Calculated properties

Cs₂TeI₂Cl₄ in C2/m by HSE06 -> calculated band gap 2.55 eV